DFT results

monoclinic K2VBr6(001) surface [C2/m, no. 12], 17.8 Å thick layer by r2SCAN+D3(BJ)-ATM -> maximum local spin moment 1.084 Bohr magnetons
triclinic SrTi4O8 [P-1, no. 2] by r2SCAN+U -> convex hull distance ΔE_hull 78 meV atom⁻¹, ρ_calc 3.63 g/cm3
V/GaAs(110) by r2SCAN with HSE06 band edges (remark: this method failed a lab check: a barrier's change between two contacts on one III–V crystal; this method failed a lab check: a barrier's change between two nitrides or other such compounds on Si or Ge) -> electron Schottky barrier 0.294 eV, hole Schottky barrier 0.932 eV [observed: V on GaAs: Schottky barrier for electrons = 0.8 eV (film, 1e+16 carriers per cm³, MOCVD-grown GaAs, metal deposited in UHV, I-V)]
orthorhombic ZnGa2O4 [Imma, no. 74], O vacancy, site multiplicity 8, Wyckoff letter h, frac. coords 0 0.01 0.24 by r2SCAN with HSE06 band edges (remark: further charges may be stable) -> E_ZPL (hole capture, initial charge +1) 2.10 eV, average phonon energy for hole capture in charge state +1 38 meV, Huang–Rhys factor S (lower bound, hole capture, q = +1) 29.1, classical nonradiative hole-trapping barrier (defect charge +1 before capture) 0.22 eV, luminescence peak if a centre of charge +1 captures a hole radiatively 0.98 eV
orthorhombic Mg2CuAu5 [Pbam, no. 55] by r2SCAN -> EFG V_zz (Mg) -0.13 ×10²¹ V/m², asymmetry parameter η of the Mg EFG tensor 0.91, abs(C_Q) for Mg 0.636 MHz, highest Mg NQR frequency 0.171 MHz, EFG V_zz (Cu) 1.65 ×10²¹ V/m², asymmetry parameter η of the Cu EFG tensor 0.24
MnAu [P4/mmm], (001) surface, ending in Au over Mn and, on the other side, ending in Mn over Au by r2SCAN -> average surface formation energy 1.47 J/m2, mean direction-averaged surface stress (tensile positive) 1.4 N/m
C13H17FO2 [C2] by r2SCAN+rVV10 -> formation energy per atom -0.24 eV per atom
rhombohedral KNa2Cu3P2 [R-3m, no. 166] by HSE06 -> theoretical band gap 1.36 eV